Simulation summary

r2SCAN run on G-phase Zr6Co16Si7 finished: bulk elastic modulus = 194 GPa